Compound	Symmetry	Method	Result
Mg2 S1 Te6 Zn5	No. 160	PET-OMat-S (machine-learned potential)	unit cell volume (hexagonal axes) 1238 Å³; number of atoms in the cell 42
Mn2Au3Si	Cmcm	r²SCAN	unit cell volume 416.9 Å³; number of formula units Z 4
trigonal tellurium	No. 154	r2SCAN+D3(BJ)	unit cell volume (3 atoms) 101.9 Å³
F48 In7 Pd1 Sc8	No. 2	r²SCAN	unit cell volume (Z = 1) 958.7 Å³
Ca1 Cl3 Na1	No. 148	r2SCAN+rVV10	unit cell volume (hexagonal axes) 775.8 Å³; number of formula units Z 6
Bi3 La4 Te1	No. 47	r²SCAN	unit cell volume (Z = 1) 290.1 Å³
In3 O6 W1	No. 148	r2SCAN+U	unit cell volume (hexagonal axes) 759.0 Å³; number of formula units Z 6
Sc2SiSe	R-3m	r²SCAN	unit cell volume (hexagonal axes) 247.7 Å³; number of formula units Z 3
Br1 F2 K1 Pb1	No. 63	PET-MAD-S 1.6 (machine-learned potential)	unit cell volume 457.0 Å³; number of formula units Z 4
MgIn3	Pm-3m	vdW-DF3-opt2	unit cell volume (Z = 1) 97.45 Å³
In1 La1 Sr1 Zn1	No. 216	GGA-PBEsol	unit cell volume 463.0 Å³; number of formula units Z 4
Ba1 Rh2 Sn2	No. 139	r²SCAN	unit cell volume 243.1 Å³; number of formula units Z 2; volume per atom 24.31 Å³
zirconium(III) nitride	No. 189	r²SCAN	unit cell volume 79.22 Å³; number of formula units Z 3; volume per atom 13.20 Å³
CuMg2GaS4	I-42m	r²SCAN	unit cell volume 329.6 Å³; number of formula units Z 2
Fe1 Ga1 N2	No. 115	GGA-PBEsol	unit cell volume (4 atoms) 41.75 Å³
Al1 Ga1 O3	No. 10	GGA-PBEsol	unit cell volume 142.9 Å³; number of formula units Z 2; volume per atom 14.29 Å³